Crystal; Symmetry; Method; Remark; Result
CsZnTlH4; I4mm; PBEsol; -; "cell volume 229.0 Å³; number of atoms in the cell 14"
Li2In(HPO4)(PO4); P21; r2SCAN; -; "cell volume (28 atoms) 300.4 Å³; volume per atom 10.73 Å³"
Sm2CuS; Cmcm; r2SCAN; -; cell volume (Z = 4) 368.0 Å³
InSc3Ag2; P4/mmm; SevenNet-0 (machine-learned potential); doubtful: it relaxed to a cell whose proportions differ from the given one's by over 8%; "cell volume 127.7 Å³; number of atoms in the cell 6"
CoRhF6; R-3; r²SCAN+rVV10; -; "cell volume (hexagonal axes) 275.0 Å³; number of atoms in the cell 24; volume per atom 11.46 Å³"
L12 ScPd3; Pm-3m; PBE; -; cell volume (4 atoms) 64.69 Å³
CaCoAuSi2; I-4m2; HSE06; doubtful; "cell volume 175.3 Å³; number of atoms in the cell 10"
BaZrN2; I-42d; OFR2; -; "cell volume 303.9 Å³; number of atoms in the cell 16; volume per atom 19.00 Å³"